Simulation summary

r²SCAN run on 2H-moly disulfide (P6_3/mmc), selenium-titanium pair (Se_{S}–Ti_{Mo}) finished: binding energy (positive if they attract) (Se_S(0) + Ti_Mo(0) → Se_S–Ti_Mo(0)) = -0.04 eV, binding energy (positive if they attract) (Se_S(0) + Ti_Mo(-1) → Se_S–Ti_Mo(-1)) = -0.03 eV, binding energy (positive if they attract) (Se_S(0) + Ti_Mo(-2) → Se_S–Ti_Mo(-2)) = -0.02 eV
r²SCAN+D3(BJ) run on TiSn2Se6 (C2/m), on the lattice of HfSn2Se6 finished: lowest optical phonon at the zone centre (negative if imaginary) = -108.3 cm⁻¹
r²SCAN run on Ti4C3N (R-3m) finished: density = 5.03 g/cm³, energy above competing phases = 6 meV/atom, cohesive energy = 7.04 eV/atom, states at Fermi level = 0.18 per eV per atom
r²SCAN with HSE06 band edges run on YVO4 (I41/amd), interstitial H, in the growth that favours it most finished: formation energy with Fermi level in mid gap = 0.17 eV
DFT-LDA run on SrLuAgSe3 (Cmcm) finished: volume = 23 Å³ per atom
r²SCAN run on ZrAg2 (P6/mmm), (11-20) facet finished: work function = 4.2 eV
HSE run on Ra2YCr3O8 (P4/mmm) finished: calculated band gap = 0.0 eV
r²SCAN+rVV10 shifted to the HSE06 gap run on PSe (C2/m) finished: calculated onset above band gap = 0.49 eV, onset of direct absorption at 10 per μm = 3.01 eV, direct absorption at 589 nm = 0.00 per μm, efficiency of an ideal solar cell 0.5 μm thick by direct absorption = 11.9 %
r²SCAN+rVV10 with HSE06 band edges run on Rb2CuTaSe4 (Fddd), missing rubidium atom (v_{Rb}), in the growth that favours it most (remark: further charges may be stable) finished: formation energy with Fermi level in mid gap = 0.17 eV
r²SCAN run on VAu2 (Immm) (remark: not the ground state; doubtful: it relaxed to a cell whose proportions differ from the given one's by over 8%) finished: lowest optical phonon at the zone centre (negative if imaginary) = 111.9 cm⁻¹
r²SCAN+rVV10 run on C20H14CuN10O14S4 (P-1) finished: bulk modulus = 14 GPa
HSE run on CoInSn (P4/nbm), 2 + 2 superlattice finished: calculated band gap = 0.0 eV
r²SCAN run on Mg2Ir5AlP2 (P4/mbm) finished: reflectance (450 nm) = 48 %, reflectance (550 nm) = 55 %, reflectance (633 nm) = 56 %, reflectance (650 nm) = 56 %
r²SCAN+rVV10 run on CaSn2Se4 (Cmcm) finished: nearest neighbours (Sn–Se) = 2.72 Å, nearest neighbours (Ca–Se) = 2.90 Å
r²SCAN+rVV10 run on CsRbAu2Se2 (Amm2) finished: formation energy = -0.8 eV per atom
PBEsol+DMFT run on L12 Fe3Ga, indium substitutional on gallium (In_{Ga}), 1 in 8 finished: largest lasting moment of a d shell in the paramagnet = 1.820 μB, largest instantaneous moment of a d shell = 2.345 μB